ZnGa₇ (No. 225); DFT (r2SCAN); orbital-resolved DOS at EF for Zn 3d (eV⁻¹ per Zn atom) 0.011; orbital-resolved DOS at EF for Ga 4s (eV⁻¹ per Ga atom) 0.12; orbital-resolved DOS at EF for Ga 4p (eV⁻¹ per Ga atom) 0.23